First-principles data

Q: What does PBEsol give for L12 Pd3Ti (Pm-3m, #221)?
A: The cell volume is 57.78 Å³, the number of formula units Z is 1 and the volume per atom is 14.44 Å³.

Task: estimate the MACE-MPA-0 (machine-learned potential) result for Fe4Ni5 (I4/mmm).
Answer: cell volume (Z = 2) 205.7 Å³

Task: estimate the PBEsol result for B3 BeS.
Answer: cell volume 113.4 Å³ and number of atoms in the cell 8

Q: What does r²SCAN+rVV10 give for Hg3SeS2 (Fdd2, #43)?
A: The cell volume (96 atoms) is 2561 Å³ and the volume per atom is 26.68 Å³.

Task: estimate the r²SCAN result for Sn2Ge (P42/ncm, #138).
Answer: cell volume 382.6 Å³ and number of atoms in the cell 12

Q: What does PBEsol give for PtSr2Se (P4/mmm, #123)?
A: The cell volume (4 atoms) is 115.5 Å³.

Q: What does r²SCAN give for Zr3Sr4O10 (I4/mmm, #139)?
A: The cell volume is 501.5 Å³ and the number of formula units Z is 2.

Task: estimate the r²SCAN result for RuY4Ge8 (P-1, #2).
Answer: cell volume (Z = 2) 532.7 Å³ and volume per atom 20.49 Å³

Q: What does r²SCAN+rVV10 give for InZnY10 (I4/mmm, #139)?
A: The cell volume is 727.3 Å³ and the number of formula units Z is 2.

Q: What does r²SCAN give for Be2(BO3)F·H2O (P1)?
A: The cell volume is 94.50 Å³ and the number of atoms in the cell is 10.

Task: estimate the HSE06 result for PtNi3N (Pm-3m, #221).
Answer: cell volume 53.22 Å³, number of atoms in the cell 5 and volume per atom 10.64 Å³

Task: estimate the PBE+D3(BJ) result for ZnSnO2 (P4mm, #99).
Answer: cell volume (Z = 1) 67.05 Å³